Simulation summary

When Na₅CoF₈ (space group Cmmm) is calculated with r2SCAN+U, the field gradient Vzz (Co) is 21.7 ×10²¹ V/m², the field gradient's asymmetry (Co) is 0.22, the quadrupole coupling size (Co) is 221 MHz and the highest NQR line (Co) is 47.1 MHz.